Simulation summary

Q: What does r2SCAN+rVV10 give for Cu2WSe4 (space group P-42m)?
A: The Cu 3d PDOS per atom integrated over occupied states is 9.6, the DOS-weighted average of E − E_VBM over occupied Cu 3d states is -2.57 eV, the W 5d PDOS per atom integrated over occupied states is 4.9, the DOS-weighted average of E − E_VBM over occupied W 5d states is -3.50 eV, the Se 4p PDOS per atom integrated over occupied states is 4.5 and the DOS-weighted average of E − E_VBM over occupied Se 4p states is -3.10 eV.

Task: estimate the r2SCAN result for Zr3Ir (space group I-42m).
Answer: Zr 4d PDOS per atom integrated over occupied states 3.1, centroid of the occupied Zr 4d PDOS (EF = 0) -1.77 eV, Ir 5d PDOS per atom integrated over occupied states 7.9 and centroid of the occupied Ir 5d PDOS (EF = 0) -3.35 eV

Task: estimate the r2SCAN+rVV10 result for Ti3SbS8 (space group R-3m).
Answer: Ti 3d PDOS per atom integrated over occupied states 2.6, Sb 5s PDOS per atom integrated over occupied states 1.6, centroid of the occupied Sb 5s PDOS (EF = 0) -9.90 eV, Sb 5p PDOS per atom integrated over occupied states 2.4, S 3p PDOS per atom integrated over occupied states 4.6 and centroid of the occupied S 3p PDOS (EF = 0) -3.06 eV

Task: estimate the r2SCAN+U result for GaVO3 (space group P21/m).
Answer: Ga 4s PDOS per atom integrated over occupied states 0.5, DOS-weighted average of E − E_VBM over occupied Ga 4s states -6.89 eV, Ga 4p PDOS per atom integrated over occupied states 0.7, DOS-weighted average of E − E_VBM over occupied Ga 4p states -4.90 eV, V 3d PDOS per atom integrated over occupied states 3.1 and DOS-weighted average of E − E_VBM over occupied V 3d states -2.22 eV

Task: estimate the r2SCAN result for BaAg4 (space group Fmmm).
Answer: Ba 5p PDOS per atom integrated over occupied states 6.0, centroid of the occupied Ba 5p PDOS (EF = 0) -14.05 eV, Ag 4d PDOS per atom integrated over occupied states 9.9 and centroid of the occupied Ag 4d PDOS (EF = 0) -4.75 eV

Task: estimate the r2SCAN+rVV10 result for Ca8Bi5S (space group I-4).
Answer: Bi 6s PDOS per atom integrated over occupied states 1.8, centroid of the occupied Bi 6s PDOS (EF = 0) -10.02 eV, Bi 6p PDOS per atom integrated over occupied states 4.8, centroid of the occupied Bi 6p PDOS (EF = 0) -1.40 eV, S 3p PDOS per atom integrated over occupied states 5.4 and centroid of the occupied S 3p PDOS (EF = 0) -3.16 eV

Task: estimate the r2SCAN result for Y4RhIr3 (space group P4/mmm).
Answer: Y 4d PDOS per atom integrated over occupied states 2.1, centroid of the occupied Y 4d PDOS (EF = 0) -2.78 eV, Rh 4d PDOS per atom integrated over occupied states 8.4, centroid of the occupied Rh 4d PDOS (EF = 0) -2.32 eV, Ir 5d PDOS per atom integrated over occupied states 8.1 and centroid of the occupied Ir 5d PDOS (EF = 0) -2.59 eV

Task: estimate the r2SCAN+rVV10 result for La5As4Se (space group C2/m).
Answer: La 5d PDOS per atom integrated over occupied states 1.9, La 4f PDOS per atom integrated over occupied states 0.2, centroid of the occupied La 4f PDOS (EF = 0) -2.07 eV, As 4s PDOS per atom integrated over occupied states 1.5, centroid of the occupied As 4s PDOS (EF = 0) -10.28 eV and As 4p PDOS per atom integrated over occupied states 3.8